DFT results

We ran r2SCAN+rVV10 on MgBaSe₂ in Pnma, no. 62 and found that its cell volume V is 469.3 Å³, its number of formula units Z is 4 and its volume per atom is 29.33 Å³. We ran DFT-LDA on cubic SrF2 in Fm-3m and found that its cell volume V is 181.7 Å³, its number of formula units Z is 4 and its volume per atom is 15.14 Å³. We ran r2SCAN+D4 on (C16H17ONSe)(C16H17O2N) in P1 and found that its cell volume V is 644.4 Å³, its number of formula units Z is 1 and its volume per atom is 8.950 Å³. We ran PET-OMat-S (machine-learned potential) on CdMg₂CaTe₃Se in P1, no. 1 and found that its cell volume V is 467.7 Å³ and its number of atoms in the cell is 16. We ran r2SCAN meta-GGA on Bi₂Ag₃LiO₆ in P6₃22, no. 182 and found that its cell volume V is 373.7 Å³ and its number of atoms in the cell is 24. We ran r2SCAN meta-GGA on Sn₃Sc in Cmcm, no. 63 and found that its cell volume V (Z = 4) is 395.0 Å³. When AgNiHf in I4mm, no. 107 is calculated with AM05, the cell volume V is 94.41 Å³, the number of atoms in the cell is 6 and the volume per atom is 15.74 Å³. When HgAc₄MgGe₂ in R3̄m, no. 166 is calculated with PET-OMat-S (machine-learned potential), the cell volume V (hexagonal axes) is 759.4 Å³ and the number of formula units Z is 3. When Y3Ag in Pnma is calculated with r2SCAN meta-GGA, the cell volume V (Z = 4) is 465.6 Å³. When PbZr₂SrBa₂O₉ in P3̄m1, no. 164 is calculated with DFT (PBEsol), the cell volume V (Z = 1) is 221.2 Å³ and the volume per atom is 14.75 Å³. We ran r2SCAN meta-GGA on Zn₃MgTe₄ in P4̄m2, no. 115 and found that its cell volume V is 238.6 Å³ and its number of formula units Z is 1. We ran SevenNet-0 (machine-learned potential) on Co₃LuPu₄ in I4/mcm, no. 140 (remark: doubtful: it relaxed to a cell whose proportions differ from the given one's by over 8%) and found that its cell volume V is 637.1 Å³ and its number of atoms in the cell is 32.